Computed values

formula; symmetry; system; functional; Sommerfeld coefficient [mJ/(mol K²)]
Ir₂Co₃PtAl₂; Pmmm, #47; -0.5% equibiaxial strain in (001); PBEsol+DMFT; 54.016